First-principles data

With r2SCAN+U, we obtain for Sr2V3O9 (P21/c) a total magnetic moment per formula unit of 0.00 μB.
Calculations on SrNi4O5 (R-3m) with r2SCAN yield a net moment per formula unit of 0.00 μB.
Calculations on HoCoSn (Pnma) with r2SCAN (remark: 4f moments left out) yield a magnetic moment per formula unit of 0.00 μB.
With r2SCAN+rVV10, we obtain for KBaNb2Se6 (P-6m2) a total spin moment per formula unit of 0.00 μB.
With r2SCAN, we obtain for RbSc(SeO4)2 (P-3) a net magnetic moment of 0.00 μB/formula unit.
With PBEsol, we obtain for NdGeBi (Cmcm) (remark: another spin order may be lower) a magnetic moment of 3.31 μB/formula unit.
Calculations on full-Heusler Co2FeSi with optB86b-vdW yield a net moment m per formula unit of 5.41 μB.
With rVV10, we obtain for Co3Pd2Ni2 (R3m) (remark: another spin order may be lower) a total spin moment of 7.17 μB per formula unit.